Computed values

tetragonal Mg4LaIn3 [#123] by vdW-DF-C09 → unit cell volume (8 atoms) 208.0 Å³
hexagonal PuRu3B2 [#191] by r2SCAN → unit cell volume 78.37 Å³, number of formula units Z 1, volume per atom 13.06 Å³